* CdC2O2N2H6I2 (No. 2), point defect B_{C}: the study of a defect in HSE06 (with r²SCAN+rVV10's lattice and size correction) donor ionisation energy EC − ED calculated with HSE06 2.59 eV, defect acceptor ionization energy EA − EV calculated with HSE06 1.46 eV, deepest defect level from the nearest band edge (HSE06) 1.46 eV
* Sb2As2OSe2S3 (P-1), S vacancy: the study of a defect in HSE06 (with r²SCAN+rVV10's lattice and size correction) donor ionisation energy EC − ED calculated with HSE06 1.78 eV, ΔE between deepest V_anion level and nearest band edge (HSE06) 0.74 eV
* β-Si3N4 (P63/m), interstitial Be: the study of a defect in HSE06 (with r²SCAN's lattice and size correction) donor ionisation energy EC − ED calculated with HSE06 1.49 eV, defect acceptor ionization energy EA − EV calculated with HSE06 4.92 eV, deepest defect level from the nearest band edge (HSE06) 2.79 eV